Calculated properties

[r2SCAN meta-GGA] URh2Pd in P4/mmm, tetragonal: cell volume (4 atoms) = 65.48 Å³
[DFT (PBEsol)] Mg3ScAg4 in P4/mmm, tetragonal: cell volume V (8 atoms) = 145.4 Å³